Computed values

Q: What does r2SCAN give for FeNiCu intermetallic (space group Imm2, no. 44)?
A: The principal EFG component Vzz at the Cu site is -0.32 ×10²¹ V/m², the EFG asymmetry (Cu) is 0.89, the modulus of the copper nuclear quadrupole coupling e²Qq/h is 1.71 MHz and the maximum copper nuclear quadrupole resonance (NQR) frequency is 0.962 MHz.

Q: What does r2SCAN give for Fe5RhAl6 intermetallic (space group Cmmm, no. 65)?
A: The principal EFG component Vzz at the Rh site is 9.28 ×10²¹ V/m² and the EFG asymmetry (Rh) is 0.32.

Q: What does r2SCAN give for Y3Sc4Pd4 intermetallic (space group Immm, no. 71)?
A: The principal EFG component Vzz at the Sc site is 0.59 ×10²¹ V/m², the EFG asymmetry (Sc) is 0.20, the modulus of the scandium nuclear quadrupole coupling e²Qq/h is 3.15 MHz and the maximum scandium nuclear quadrupole resonance (NQR) frequency is 0.673 MHz.

Task: estimate the r2SCAN result for Au7In2Ga2 (space group C2/m).
Answer: principal EFG component Vzz at the In site 11.4 ×10²¹ V/m², EFG asymmetry (In) 0.65, modulus of the indium nuclear quadrupole coupling e²Qq/h 212 MHz, maximum indium nuclear quadrupole resonance (NQR) frequency 34.1 MHz, principal EFG component Vzz at the Ga site 9.57 ×10²¹ V/m² and EFG asymmetry (Ga) 0.06

Q: What does r2SCAN+rVV10 give for C10H10Cd2N4O10 (space group P21/c, no. 14)?
A: The principal EFG component Vzz at the Cd site is -4.12 ×10²¹ V/m² and the EFG asymmetry (Cd) is 0.81.

Q: What does r2SCAN give for barium silver gold silicide (Ba2AgAu4Si3) (space group P-4m2, no. 115)?
A: The principal EFG component Vzz at the Ba site is -3.08 ×10²¹ V/m², the EFG asymmetry (Ba) is 0.10, the modulus of the barium nuclear quadrupole coupling e²Qq/h is 17.6 MHz, the maximum barium nuclear quadrupole resonance (NQR) frequency is 8.80 MHz, the principal EFG component Vzz at the Ag site is 8.77 ×10²¹ V/m² and the EFG asymmetry (Ag) is 0.00.

Q: What does r2SCAN give for cesium actinium fluoride (Cs5Ac2F12) (space group C2/m, no. 12)?
A: The principal EFG component Vzz at the Ac site is 18.5 ×10²¹ V/m² and the EFG asymmetry (Ac) is 0.68.

Q: What does r2SCAN give for Y2Ir2Ga3 intermetallic (space group C2/m, no. 12)?
A: The principal EFG component Vzz at the Y site is -8.65 ×10²¹ V/m² and the EFG asymmetry (Y) is 0.41.

Task: estimate the r2SCAN+rVV10 result for SrAgTe2 (space group I4/mmm).
Answer: principal EFG component Vzz at the Ag site -0.33 ×10²¹ V/m², EFG asymmetry (Ag) 0.01, principal EFG component Vzz at the Sr site 0.41 ×10²¹ V/m², EFG asymmetry (Sr) 0.04, modulus of the strontium nuclear quadrupole coupling e²Qq/h 3.05 MHz and maximum strontium nuclear quadrupole resonance (NQR) frequency 0.508 MHz

Task: estimate the r2SCAN result for ytterbium tantalum hydride (YbTaH7) (space group P21/m, no. 11).
Answer: principal EFG component Vzz at the Ta site -26.6 ×10²¹ V/m², EFG asymmetry (Ta) 0.06, modulus of the tantalum nuclear quadrupole coupling e²Qq/h 2039 MHz and maximum tantalum nuclear quadrupole resonance (NQR) frequency 437 MHz

Q: What does r2SCAN give for TaCu4Au (space group F-43m)?
A: The principal EFG component Vzz at the Ta site is 0.00 ×10²¹ V/m², the principal EFG component Vzz at the Cu site is -6.47 ×10²¹ V/m², the EFG asymmetry (Cu) is 0.00, the modulus of the copper nuclear quadrupole coupling e²Qq/h is 34.4 MHz, the maximum copper nuclear quadrupole resonance (NQR) frequency is 17.2 MHz and the principal EFG component Vzz at the Au site is 0.00 ×10²¹ V/m².

Task: estimate the r2SCAN result for copper vanadium oxide (Cu2VO5) (space group Pnnm, no. 58).
Answer: principal EFG component Vzz at the V site 3.38 ×10²¹ V/m², EFG asymmetry (V) 0.82, modulus of the vanadium nuclear quadrupole coupling e²Qq/h 4.25 MHz and maximum vanadium nuclear quadrupole resonance (NQR) frequency 0.844 MHz